Simulation summary

tetragonal Zr2GaSb3 (space group P-4m2) by r2SCAN meta-GGA → interband contribution to ε2 at 0.5 eV 27, interband contribution to ε2 at 0.75 eV 21, interband contribution to ε2 at 1 eV 21, interband contribution to ε2 at 1.25 eV 16, interband contribution to ε2 at 1.5 eV 15, interband contribution to ε2 at 2 eV 15
AgBi2F12 (space group P-1), (001) surface, ending in F over F and BiF by r2SCAN+rVV10 → calculated band gap energy at the crystal face 1.07 eV
Sc6Mg2N (space group Fm-3m) by r2SCAN meta-GGA → calculated E_gap 0.00 eV
Mn3GeC (space group I4/mcm) by r2SCAN meta-GGA → PDOS(EF) of manganese 3d orbitals per eV per atom of Mn 0.43, PDOS(EF) of germanium 4s orbitals per eV per atom of Ge 0.008, PDOS(EF) of germanium 4p orbitals per eV per atom of Ge 0.12, PDOS(EF) of carbon 2p orbitals per eV per atom of C 0.052
rhombohedral Ca3PtZn8 (space group R-3m) by r2SCAN meta-GGA → interband contribution to ε2 at 3 eV 6.0, interband contribution to ε2 at 5 eV 5.7
rhombohedral RbOsF6 (space group R-3), keeping the KOsF6 lattice by SevenNet-0 (machine-learned potential) → minimum optical phonon frequency ω_min at the Γ point (imaginary modes negative) 70.64 cm-1
P-6m2 WN(0001) on Pmc21 ScAlN2(100) [wurtzite (11-20)] by r2SCAN+rVV10 with HSE06 band edges (remark: this method failed a lab check: a barrier's change between two metals on one substrate) → ΦBn 1.89 eV, ΦBp 2.32 eV
orthorhombic Mg3HgO4 (space group Pmm2) by PET-OMat-S (machine-learned potential) → GH 34.52 GPa, Young's modulus (Voigt–Reuss–Hill average) 93.92 GPa, Voigt-Reuss-Hill Poisson ratio ν_VRH 0.360, longitudinal sound velocity vl (polycrystalline) 5.437 km/s, transverse wave speed cT in a polycrystalline solid 2.541 km/s, Debye temperature ΘD from the average sound velocity 361.3 K
cubic Sr6TiO8 (space group Fm-3m) by r2SCAN meta-GGA → temperature coefficient of the band gap at 300 K -1.10 meV/K, zero-point renormalisation (ZPR) of Eg -619 meV, vibrational correction to the energy gap at 300 K including zero-point motion -780 meV, change in band gap from 0 to 300 K -161 meV, orientationally averaged clamped-ion permittivity 3.60
C15H19ClN2OS (space group P-1) by r2SCAN+rVV10 → nearest-neighbour bond length d(H–N) 1.03 Å, nearest-neighbour bond length d(C–H) 1.08 Å, nearest-neighbour bond length d(C–O) 1.22 Å, nearest-neighbour bond length d(C–N) 1.33 Å, shortest C–C distance 1.39 Å, nearest-neighbour bond length d(C–S) 1.69 Å
rhombohedral La2TeH4 (space group R-3m) by AM05 → calculated minimum vertical band gap 1.949 eV
RbScO2 (space group P63/mmc) by r2SCAN meta-GGA → u_rms,∥c(Rb, 298 K) 0.096 Å, rms displacement of Rb perpendicular to c at 298 K 0.086 Å, u_rms,∥c(Sc, 298 K) 0.071 Å, rms displacement of Sc perpendicular to c at 298 K 0.066 Å, u_rms,∥c(O, 298 K) 0.077 Å, rms displacement of O perpendicular to c at 298 K 0.075 Å
orthorhombic Mg6Pd5In (space group Immm) by r2SCAN meta-GGA → single-crystal elastic constant C11 155 GPa, single-crystal elastic constant C12 82.2 GPa, single-crystal elastic constant C13 41.6 GPa, single-crystal elastic constant C22 97.7 GPa, single-crystal elastic constant C23 90.9 GPa, single-crystal elastic constant C33 147 GPa
chalcopyrite MgSnP2, p-type conduction by HSE06 with spin–orbit coupling → peak thermoelectric power factor per relaxation time at 300 K for a thermopower magnitude of 100 μV/K or more 15 ×10¹⁰ W/(m K² s)
monoclinic HfO2(10-1)/ZnTe(110) heterointerface by r2SCAN+rVV10 with HSE06 band edges → VBO (film − the substrate) -2.87 eV, CBO (film − the substrate) 0.76 eV
tetragonal Pd2AgZn3 (space group P4/mmm) by r2SCAN meta-GGA → Re(ε) at 633 nm -12, optical dielectric constant (imaginary part, 633 nm) 5.5